DFT results

Calculations on Pr₆O₇Se₂ (space group No. 157) with r2SCAN, for one domain at 0 K yield an unsigned longitudinal piezoelectric modulus d in the c direction of 6.7 pC/N.
With r2SCAN, for one domain at 0 K, we obtain for Nb₂LiNaO₆ (space group No. 146) an unsigned longitudinal piezoelectric modulus d in the c direction of 11.7 pC/N.
With r2SCAN, for one domain at 0 K, we obtain for MgS (magnesium sulphide) (space group No. 186) an unsigned longitudinal piezoelectric modulus d in the c direction of 8.1 pC/N.
With PBEsol, for one domain at 0 K, we obtain for LiMgPS4 (space group I-4) an unsigned longitudinal piezoelectric modulus d in the c direction of 0.0 pC/N.